DFT results

Ni3(BO3)2 kotoite by DFT-r2SCAN -> unit cell volume 198.7 Å³, number of atoms in the cell 22, volume per atom 9.030 Å³
CdTiSb2 [R3m] by DFT-PBEsol -> unit cell volume (hexagonal axes) 308.9 Å³, number of formula units Z 3
CdAl2SiAs4 [I-4] by DFT-r2SCAN -> volume of the unit cell 373.6 Å³, number of formula units Z 2
CdZnIn4Sn2As8 [P-42m] by rev-vdW-DF2 -> unit cell volume 450.2 Å³, number of formula units Z 1
Ta4Cr3 [P6/mmm] by rVV10 -> unit cell volume (Z = 1) 110.8 Å³
NbIr [P4/mmm] by HSEsol -> conventional cell volume (Z = 1) 30.68 Å³
Ba2LuNbO6 [Fm-3m] by DFT-PBE -> cell volume 601.6 Å³, number of formula units Z 4
β-Nb2N by DFT-r2SCAN -> volume of the unit cell 121.2 Å³, number of atoms in the cell 9
cubic perovskite PbSnO3 [Pm-3m] by DFT-PBE -> unit cell volume (Z = 1) 70.10 Å³, volume per atom 14.02 Å³
chalcopyrite CdSnAs2 by BEEF-vdW -> cell volume 483.0 Å³, number of atoms in the cell 16
MoSTe [Cm] by PBE+D3(BJ) -> volume of the conventional unit cell (12 atoms) 253.0 Å³
Rh2Cl2IBr3 [P1] by rVV10 -> unit-cell volume 212.9 Å³, number of formula units Z 1, volume per atom 26.61 Å³